[r²SCAN] C15 YIr2 (space group Fd-3m), (111) surface, ending in half a plane of Ir over Y: work function Φ = 3.0 eV
[r²SCAN] A15 Mo3Al (111) (space group Pm-3n): work function Φ = 4.1 eV
[r²SCAN] A15 V3Ir (100) (space group Pm-3n), top layer half a plane of V, then V2Ir: work function Φ = 4.4 eV
[r²SCAN] tetragonal YPt5Al2 (114) (space group I4/mmm): work function Φ = 4.7 eV
[r²SCAN] monoclinic Rb3GdHf2O4N2 (001) (space group C2/m): work function Φ = 1.6 eV
[r²SCAN] orthorhombic PtAg (010) (space group Pmmn), 7.1 Å thick layer: work function Φ = 5.0 eV
[r²SCAN] pyrite-type copper ditelluride (210), top layer half a plane of Te, then Cu, 2 Te and Cu: work function Φ = 4.9 eV
[r²SCAN+rVV10] tetragonal BaSr2SnO (001) (space group P4/mmm), top layer Sr2O, then BaSn: work function Φ = 2.9 eV
[r²SCAN] monoclinic CoIr2Te6 (201) (space group C2/m): work function Φ = 5.1 eV
[r²SCAN+rVV10] hexagonal TaAl5 (11-22) (space group P6322): work function Φ = 4.2 eV
[DFT-LDA] orthorhombic ordered Hf0.5Ti0.5Si2 (100) (space group Pmma), 9.0 Å thick layer: work function Φ = 4.5 eV
[r²SCAN] cubic Fe3Ir (100) (space group Fm-3m), top layer half a plane of Fe, then FeIr: work function Φ = 3.7 eV